Within optB86b-vdW, ScMgGe (P6$_{3}$mc, hexagonal) (fixed ScAuGe cell) is found to have a density of states within about 0.2 eV of the Fermi energy of 0.606 states/eV per atom. SrTh$_{4}$Co$_{3}$Ni (Pmmn, orthorhombic) was studied in r²SCAN+rVV10, where its formation energy from the elements equals -0.16 eV atom⁻¹.